Simulation summary

Pd<sub>8</sub>InB in P-31m / DFT (r2SCAN) / unit cell volume: 146.7 Å³ / number of formula units Z: 1 / volume per atom: 14.67 Å³
zirconium nitride fluoride in P2<sub>1</sub>/c / r²SCANh / volume of the unit cell (12 atoms): 151.1 Å³
InGa3AsSb3 in Pmm2 / DFT (r2SCAN) / volume of the unit cell (8 atoms): 230.3 Å³
FeIrPtGa in F-43m / hybrid DFT (HSE06) / unit cell volume (Z = 4): 225.8 Å³
ordered Ta<sub>0.25</sub>Nb<sub>0.75</sub>C in C2/m / PET-MAD-S 1.6 (machine-learned potential) / volume of the unit cell: 180.8 Å³ / number of atoms in the cell: 16
SnSb<sub>7</sub> in R-3 / RPBE / volume of the conventional unit cell (hexagonal axes, 24 atoms): 770.7 Å³
GaAl<sub>7</sub>Sb<sub>2</sub>As<sub>6</sub> in Pmm2 / SevenNet-l3i5 (machine-learned potential) / unit cell volume: 408.8 Å³ / number of formula units Z: 1 / volume per atom: 25.55 Å³
ordered Rb<sub>0.5</sub>Cs<sub>0.25</sub>K<sub>0.25</sub>AgTe in C2/m / PET-OMAD-S (machine-learned potential) / cell volume: 808.7 Å³ / number of atoms in the cell: 24